When K2YBiS4 (P2/m) is calculated with hybrid DFT (HSE06), the unit cell volume is 212.4 Å³, the number of atoms in the cell is 8 and the volume per atom is 26.55 Å³. We ran DFT-PBEsol on MnFe2 (C2/m) and found that its unit cell volume is 62.10 Å³ and its number of formula units Z is 2. When Pt4GeSi3 (R3m) is calculated with PET-OMat-S (machine-learned potential), the cell volume (hexagonal axes) is 374.9 Å³, the number of formula units Z is 3 and the volume per atom is 15.62 Å³. When Pt3S4 (C2/m) is calculated with r2SCAN+rVV10, the unit cell volume (14 atoms) is 239.4 Å³. We ran MACE-MPA-0+D3(BJ) (machine-learned potential) on GaBPSb (P3m1) and found that its unit cell volume (Z = 1) is 77.01 Å³. We ran rev-vdW-DF2 on rhombohedral molybdenum disulfide and found that its unit cell volume (hexagonal axes, 9 atoms) is 160.6 Å³ and its volume per atom is 17.85 Å³. We ran DFT (r2SCAN) on Ca3AuSn2 (P4/mmm) and found that its unit cell volume is 158.8 Å³ and its number of atoms in the cell is 6. When NbN (P63mc) is calculated with AM05, the cell volume V (4 atoms) is 52.24 Å³. When BaZrSe3 (Cmmm) is calculated with MACE-MPA-0 (machine-learned potential), the conventional cell volume is 589.3 Å³ and the number of formula units Z is 4. When GeSiO4 (C2221) is calculated with r2SCANh, the volume of the conventional unit cell is 345.4 Å³ and the number of formula units Z is 4. We ran DFT-PBE on TmPdGa (Pnma) and found that its volume of the conventional unit cell (12 atoms) is 231.5 Å³ and its volume per atom is 19.29 Å³. When L12 FeNi3 is calculated with BEEF-vdW, the cell volume V is 45.48 Å³ and the number of atoms in the cell is 4. When Tl2FeSnF6 (Pmmn) is calculated with r2SCAN+U, the cell volume V (Z = 2) is 361.4 Å³. We ran AM05 on InAlP2 (P-4m2) and found that its conventional cell volume is 185.4 Å³, its number of atoms in the cell is 8 and its volume per atom is 23.18 Å³. We ran SevenNet-l3i5 (machine-learned potential) on Pb2ZrTiO6 (P4/mmm) and found that its unit cell volume (10 atoms) is 137.0 Å³. When MgZrO3 (magnesium zirconate) (R3c) is calculated with hybrid DFT (HSE06), the unit-cell volume (hexagonal axes) is 343.5 Å³, the number of atoms in the cell is 30 and the volume per atom is 11.45 Å³.